Within r2SCAN, tetragonal spinel Rh<sub>2</sub>CuO<sub>4</sub> is found to have a ⟨V<sub>Bader</sub>⟩(Cu) of 11.8 Å³, a ⟨V<sub>Bader</sub>⟩(Rh) of 11.4 Å³ and a ⟨V<sub>Bader</sub>⟩(O) of 10.4 Å³.

FeBi<sub>3</sub>O<sub>6</sub> in Cmc2<sub>1</sub>, #36 was studied in r2SCAN+U, where its ⟨V<sub>Bader</sub>⟩(Bi) equals 18.6 Å³, its ⟨V<sub>Bader</sub>⟩(Fe) equals 10.5 Å³ and its ⟨V<sub>Bader</sub>⟩(O) equals 14.7 Å³.

beta-SbO2 in C2/c was studied in r2SCAN, where its ⟨V<sub>Bader</sub>⟩(Sb) equals 13.2 Å³ and its ⟨V<sub>Bader</sub>⟩(O) equals 12.7 Å³.

Within r2SCAN+rVV10, MgBiCsTe<sub>3</sub> in P2<sub>1</sub>/m, #11 is found to have a ⟨V<sub>Bader</sub>⟩(Cs) of 40.2 Å³, a ⟨V<sub>Bader</sub>⟩(Bi) of 26.9 Å³, a ⟨V<sub>Bader</sub>⟩(Mg) of 7.3 Å³ and a ⟨V<sub>Bader</sub>⟩(Te) of 51.5 Å³.

In<sub>3</sub>MnLa<sub>3</sub>Ge<sub>2</sub> in P-62m, #189 was studied in r2SCAN, where its ⟨V<sub>Bader</sub>⟩(La) equals 24.0 Å³, its ⟨V<sub>Bader</sub>⟩(Mn) equals 18.5 Å³, its ⟨V<sub>Bader</sub>⟩(In) equals 26.4 Å³ and its ⟨V<sub>Bader</sub>⟩(Ge) equals 28.5 Å³.

Within r2SCAN, In<sub>2</sub>Pt<sub>3</sub>Mg<sub>3</sub> in P6<sub>3</sub>/mcm, #193 is found to have a ⟨V<sub>Bader</sub>⟩(Mg) of 6.9 Å³, a ⟨V<sub>Bader</sub>⟩(Pt) of 32.4 Å³ and a ⟨V<sub>Bader</sub>⟩(In) of 16.3 Å³.

Within r2SCAN+rVV10, C4H7N7O4 in P-1 is found to have a ⟨V<sub>Bader</sub>⟩(C) of 6.8 Å³, a ⟨V<sub>Bader</sub>⟩(H) of 4.5 Å³, a ⟨V<sub>Bader</sub>⟩(O) of 15.5 Å³ and a ⟨V<sub>Bader</sub>⟩(N) of 11.1 Å³.

Within r2SCAN+U, RhFeCuO<sub>4</sub> in P4<sub>1</sub>22, #91 is found to have a ⟨V<sub>Bader</sub>⟩(Cu) of 11.1 Å³, a ⟨V<sub>Bader</sub>⟩(Fe) of 7.5 Å³, a ⟨V<sub>Bader</sub>⟩(Rh) of 11.4 Å³ and a ⟨V<sub>Bader</sub>⟩(O) of 11.2 Å³.

Mg7Rh2In2 in Immm was studied in r2SCAN, where its ⟨V<sub>Bader</sub>⟩(Mg) equals 7.7 Å³, its ⟨V<sub>Bader</sub>⟩(Rh) equals 43.1 Å³ and its ⟨V<sub>Bader</sub>⟩(In) equals 38.3 Å³.

Within r2SCAN+rVV10, C9H14Cl2OTi in P21 is found to have a ⟨V<sub>Bader</sub>⟩(Ti) of 8.6 Å³, a ⟨V<sub>Bader</sub>⟩(H) of 6.5 Å³, a ⟨V<sub>Bader</sub>⟩(C) of 10.1 Å³, a ⟨V<sub>Bader</sub>⟩(O) of 11.5 Å³ and a ⟨V<sub>Bader</sub>⟩(Cl) of 30.6 Å³.

BiVTi in I4/mmm, #139 was studied in r2SCAN+rVV10, where its ⟨V<sub>Bader</sub>⟩(Ti) equals 13.3 Å³, its ⟨V<sub>Bader</sub>⟩(V) equals 16.0 Å³ and its ⟨V<sub>Bader</sub>⟩(Bi) equals 35.7 Å³.

Sc2Pt2Zn in P4/mbm was studied in r2SCAN, where its ⟨V<sub>Bader</sub>⟩(Sc) equals 10.5 Å³, its ⟨V<sub>Bader</sub>⟩(Pt) equals 26.0 Å³ and its ⟨V<sub>Bader</sub>⟩(Zn) equals 18.1 Å³.

Within r2SCAN, AlZn<sub>4</sub>Cu<sub>5</sub> in P4/mmm, #123 is found to have a ⟨V<sub>Bader</sub>⟩(Cu) of 13.7 Å³, a ⟨V<sub>Bader</sub>⟩(Zn) of 12.2 Å³ and a ⟨V<sub>Bader</sub>⟩(Al) of 7.7 Å³.

Sc2Cr4Al3C3 in C2/c was studied in r2SCAN, where its ⟨V<sub>Bader</sub>⟩(Sc) equals 10.4 Å³, its ⟨V<sub>Bader</sub>⟩(Cr) equals 11.3 Å³, its ⟨V<sub>Bader</sub>⟩(Al) equals 17.7 Å³ and its ⟨V<sub>Bader</sub>⟩(C) equals 11.4 Å³.

ThLiKBr<sub>6</sub> in P-31c, #163 was studied in r2SCAN+rVV10, where its ⟨V<sub>Bader</sub>⟩(K) equals 22.0 Å³, its ⟨V<sub>Bader</sub>⟩(Li) equals 4.0 Å³, its ⟨V<sub>Bader</sub>⟩(Th) equals 21.3 Å³ and its ⟨V<sub>Bader</sub>⟩(Br) equals 42.8 Å³.

AlFeY<sub>2</sub>O<sub>6</sub> in P2<sub>1</sub>/c, #14 was studied in r2SCAN+U, where its ⟨V<sub>Bader</sub>⟩(Y) equals 11.9 Å³, its ⟨V<sub>Bader</sub>⟩(Fe) equals 7.3 Å³, its ⟨V<sub>Bader</sub>⟩(Al) equals 3.2 Å³ and its ⟨V<sub>Bader</sub>⟩(O) equals 12.3 Å³.

CuYSeS in P3m1, #156 was studied in r2SCAN, where its ⟨V<sub>Bader</sub>⟩(Y) equals 14.7 Å³, its ⟨V<sub>Bader</sub>⟩(Cu) equals 14.6 Å³, its ⟨V<sub>Bader</sub>⟩(Se) equals 28.1 Å³ and its ⟨V<sub>Bader</sub>⟩(S) equals 29.9 Å³.

Ag<sub>4</sub>Y<sub>3</sub>Ca in P4/mmm, #123 was studied in r2SCAN, where its ⟨V<sub>Bader</sub>⟩(Ca) equals 14.5 Å³, its ⟨V<sub>Bader</sub>⟩(Y) equals 17.4 Å³ and its ⟨V<sub>Bader</sub>⟩(Ag) equals 31.3 Å³.

Within r2SCAN+U, FeZnCuLaO<sub>6</sub> in Pc, #7 is found to have a ⟨V<sub>Bader</sub>⟩(La) of 17.0 Å³, a ⟨V<sub>Bader</sub>⟩(Cu) of 8.6 Å³, a ⟨V<sub>Bader</sub>⟩(Zn) of 9.8 Å³, a ⟨V<sub>Bader</sub>⟩(Fe) of 6.9 Å³ and a ⟨V<sub>Bader</sub>⟩(O) of 11.5 Å³.

VU<sub>3</sub>K<sub>3</sub>Se<sub>8</sub> in R-3m, #166 was studied in r2SCAN+rVV10, where its ⟨V<sub>Bader</sub>⟩(K) equals 21.9 Å³, its ⟨V<sub>Bader</sub>⟩(U) equals 21.4 Å³, its ⟨V<sub>Bader</sub>⟩(V) equals 12.9 Å³ and its ⟨V<sub>Bader</sub>⟩(Se) equals 37.1 Å³.

GdCu<sub>3</sub>O<sub>6</sub>H<sub>6</sub>Cl<sub>3</sub> in P-3m1, #164 was studied in r2SCAN+U, where its ⟨V<sub>Bader</sub>⟩(Gd) equals 14.5 Å³, its ⟨V<sub>Bader</sub>⟩(Cu) equals 10.2 Å³, its ⟨V<sub>Bader</sub>⟩(O) equals 12.9 Å³, its ⟨V<sub>Bader</sub>⟩(H) equals 2.2 Å³ and its ⟨V<sub>Bader</sub>⟩(Cl) equals 29.9 Å³.

Within r2SCAN+U, CoLi<sub>2</sub>GeO<sub>4</sub> in Pc, #7 is found to have a ⟨V<sub>Bader</sub>⟩(Li) of 3.0 Å³, a ⟨V<sub>Bader</sub>⟩(Co) of 11.2 Å³, a ⟨V<sub>Bader</sub>⟩(Ge) of 7.8 Å³ and a ⟨V<sub>Bader</sub>⟩(O) of 15.5 Å³.

Au<sub>3</sub>ZrSc<sub>2</sub> in P2/m, #10 was studied in r2SCAN, where its ⟨V<sub>Bader</sub>⟩(Sc) equals 11.1 Å³, its ⟨V<sub>Bader</sub>⟩(Zr) equals 15.1 Å³ and its ⟨V<sub>Bader</sub>⟩(Au) equals 26.6 Å³.

Zn<sub>3</sub>Pd<sub>4</sub>Si in I4/mmm, #139 was studied in r2SCAN, where its ⟨V<sub>Bader</sub>⟩(Pd) equals 16.4 Å³, its ⟨V<sub>Bader</sub>⟩(Zn) equals 11.1 Å³ and its ⟨V<sub>Bader</sub>⟩(Si) equals 11.9 Å³.

Rh<sub>3</sub>Co<sub>3</sub>W<sub>2</sub> in P-6m2, #187 was studied in r2SCAN, where its ⟨V<sub>Bader</sub>⟩(W) equals 13.5 Å³, its ⟨V<sub>Bader</sub>⟩(Co) equals 11.2 Å³ and its ⟨V<sub>Bader</sub>⟩(Rh) equals 14.5 Å³.

La<sub>6</sub>SbAs<sub>2</sub>P<sub>3</sub> in C2/m, #12 was studied in r2SCAN+rVV10, where its ⟨V<sub>Bader</sub>⟩(La) equals 23.0 Å³, its ⟨V<sub>Bader</sub>⟩(Sb) equals 41.1 Å³, its ⟨V<sub>Bader</sub>⟩(As) equals 36.1 Å³ and its ⟨V<sub>Bader</sub>⟩(P) equals 33.9 Å³.

TiSb2 in Pnma was studied in r2SCAN, where its ⟨V<sub>Bader</sub>⟩(Ti) equals 11.8 Å³ and its ⟨V<sub>Bader</sub>⟩(Sb) equals 27.0 Å³.

ThRu4B4 in I41/acd was studied in r2SCAN, where its ⟨V<sub>Bader</sub>⟩(Th) equals 18.2 Å³, its ⟨V<sub>Bader</sub>⟩(Ru) equals 14.4 Å³ and its ⟨V<sub>Bader</sub>⟩(B) equals 7.9 Å³.

Within r2SCAN+rVV10, Bi<sub>4</sub>Rh<sub>3</sub>Sr<sub>2</sub> in Fmmm, #69 is found to have a ⟨V<sub>Bader</sub>⟩(Sr) of 19.9 Å³, a ⟨V<sub>Bader</sub>⟩(Rh) of 21.6 Å³ and a ⟨V<sub>Bader</sub>⟩(Bi) of 30.7 Å³.

Al<sub>2</sub>ZnCu<sub>4</sub>Sc in R-3m, #166 was studied in r2SCAN, where its ⟨V<sub>Bader</sub>⟩(Sc) equals 10.7 Å³, its ⟨V<sub>Bader</sub>⟩(Cu) equals 17.2 Å³, its ⟨V<sub>Bader</sub>⟩(Zn) equals 12.4 Å³ and its ⟨V<sub>Bader</sub>⟩(Al) equals 9.8 Å³.

Na3FeSiO4(CO3) in P21/m was studied in r2SCAN+U, where its ⟨V<sub>Bader</sub>⟩(Na) equals 8.4 Å³, its ⟨V<sub>Bader</sub>⟩(Fe) equals 8.2 Å³, its ⟨V<sub>Bader</sub>⟩(Si) equals 2.8 Å³, its ⟨V<sub>Bader</sub>⟩(C) equals 3.4 Å³ and its ⟨V<sub>Bader</sub>⟩(O) equals 15.8 Å³.

Within r2SCAN+rVV10, C<sub>20</sub>H<sub>20</sub>N<sub>4</sub> in P-1, #2 is found to have a ⟨V<sub>Bader</sub>⟩(C) of 9.7 Å³, a ⟨V<sub>Bader</sub>⟩(H) of 6.5 Å³ and a ⟨V<sub>Bader</sub>⟩(N) of 17.2 Å³.